Task: estimate the hybrid DFT (HSE06) result for a disordered solid solution of BPAs (36.9% As) (F4̄3m, cubic).
Answer: calculated band gap with spin-orbit coupling 1.85 eV and calculated gap bowing 0.10 eV

Task: estimate the hybrid DFT (HSE06) result for a disordered solid solution of Cu₂ZnGeTe₃.₉₁₇S₀.₀₈₃ (I4̄, tetragonal).
Answer: calculated band gap with spin-orbit coupling 0.49 eV, calculated least direct gap 0.76 eV, calculated gap bowing 0.87 eV and bowing with spin-orbit coupling -3.22 eV

Q: What does hybrid DFT (HSE06) give for a random alloy of GeSe0.5S1.5 (I-42d)?
A: The calculated band gap with spin-orbit coupling is 2.97 eV.

Task: estimate the DFT (r2SCAN) result for Mg₃In₂Sn₃ (Immm, orthorhombic).
Answer: calculated band gap with spin-orbit coupling 0.00 eV

Task: estimate the DFT (r2SCAN) result for Y3IrAg2In3 (P-62m).
Answer: calculated band gap with spin-orbit coupling 0.00 eV

Task: estimate the DFT (r2SCAN) result for FePdPt₆ (P4/mmm, tetragonal).
Answer: calculated band gap with spin-orbit coupling 0.00 eV

Task: estimate the DFT (r2SCAN) result for Ba2PtInO6 (Fm-3m).
Answer: calculated band gap with spin-orbit coupling 0.00 eV

Q: What does DFT (r2SCAN) give for Yb₅Au₃ (I4/mcm, tetragonal)?
A: The calculated band gap with spin-orbit coupling is 0.00 eV.

Q: What does DFT (r2SCAN) give for Ti5ZnSn3 (P63/mcm)?
A: The calculated band gap with spin-orbit coupling is 0.00 eV.

Q: What does DFT (r2SCAN) give for Na4Ce3PuS8 (R-3m)?
A: The calculated band gap with spin-orbit coupling is 0.42 eV.

Task: estimate the hybrid DFT (HSE06) result for a disordered solid solution of Ba₀.₇₄₃Ca₀.₂₅₇F₂ (Fm3̄m, cubic).
Answer: calculated band gap with spin-orbit coupling 8.38 eV

Task: estimate the DFT (r2SCAN) result for WMoCr₄ (F4̄3m, cubic).
Answer: calculated band gap with spin-orbit coupling 0.00 eV

Q: What does r2SCAN+rVV10 give for Ca₂Pd₃Bi₄ (I4/mmm, tetragonal)?
A: The calculated band gap with spin-orbit coupling is 0.00 eV.

Q: What does DFT (r2SCAN) give for WAlB₄ (Immm, orthorhombic)?
A: The calculated band gap with spin-orbit coupling is 0.00 eV.

Q: What does hybrid DFT (HSE06) give for Ca₂AuBi (Fm3̄m, cubic)?
A: The calculated band gap with spin-orbit coupling is 0.19 eV.

Q: What does hybrid DFT (HSE06) give for KLaAu₂Sb₂ (P3̄m1, trigonal)?
A: The calculated band gap with spin-orbit coupling is 0.00 eV.

Task: estimate the r2SCAN+rVV10 result for Ba₆RhSe₂I₃ (C2/m, monoclinic).
Answer: calculated band gap with spin-orbit coupling 0.00 eV

Q: What does DFT (r2SCAN) give for La2AuZn7 (P-4m2)?
A: The calculated band gap with spin-orbit coupling is 0.00 eV.

Q: What does r2SCAN+rVV10 give for RbHPo (Amm2, orthorhombic)?
A: The calculated band gap with spin-orbit coupling is 0.00 eV.

Task: estimate the r2SCAN+rVV10 result for Rb8I3BrCl4 (R-3m).
Answer: calculated band gap with spin-orbit coupling 4.12 eV

Q: What does hybrid DFT (HSE06) give for SnBiP (C2/m)?
A: The calculated band gap with spin-orbit coupling is 0.00 eV.

Q: What does hybrid DFT (HSE06) give for BaInGe₂Se₆ (C2/c, monoclinic)?
A: The calculated band gap with spin-orbit coupling is 0.00 eV.

Task: estimate the hybrid DFT (HSE06) result for Au₃Sn₂Bi (P2₁/m, monoclinic).
Answer: calculated band gap with spin-orbit coupling 0.00 eV

Q: What does hybrid DFT (HSE06) give for Mg₂AuN (R3̄m, rhombohedral)?
A: The calculated band gap with spin-orbit coupling is 0.00 eV.

Task: estimate the DFT (r2SCAN) result for Pt2InSb (Pbcm).
Answer: calculated band gap with spin-orbit coupling 0.00 eV

Q: What does r2SCAN's bands with HSE06's correction to the gap (with spin-orbit coupling) give for ScRhTe (F4̄3m, cubic) (temperature: 600, carriers: electrons, doping: 19)?
A: The calculated band gap with spin-orbit coupling is 0.93 eV.

Q: What does hybrid DFT (HSE06) give for W₃MoTe₂Se₂S₄ (P3m1, trigonal)?
A: The calculated band gap with spin-orbit coupling is 0.00 eV.

Task: estimate the r2SCAN+U result for CoPtAsO6 (P-31c).
Answer: calculated band gap with spin-orbit coupling 0.00 eV

Task: estimate the hybrid DFT (HSE06) result for a random alloy of Y0.1Sc0.9VO4 (I41/a).
Answer: calculated band gap with spin-orbit coupling 3.99 eV and calculated gap bowing 0.30 eV

Task: estimate the HSEsol result for Ag₈Cd₃Zn₁₂Ga₈SnS₃₂ (P1, triclinic).
Answer: calculated band gap with spin-orbit coupling 1.89 eV, density 4.58 g/cm³ and energy above competing phases 25 meV/atom

Task: estimate the DFT (r2SCAN) result for Ta₃VGa₂C₂ (P3m1, trigonal).
Answer: calculated band gap with spin-orbit coupling 0.00 eV

Task: estimate the hybrid DFT (HSE06) result for rock-salt LaSb (Fm3̄m, cubic).
Answer: calculated band gap with spin-orbit coupling 0.00 eV
Measurements on LaSb (Fm-3m) find a band gap of 0 eV (NaCl type, a metal, no gap).